Calculated properties

PBEsol gives BaPbTa$_{2}$O$_{6}$ in P4/mmm (+2% equibiaxial strain in (001), other strain components zero) a density of states within about 0.2 eV of the Fermi level of 0.358 states/eV per atom, an energy relative to the unstrained cell of 14.82 meV/atom and a mean in-plane stress, positive in tension of 8.738 GPa.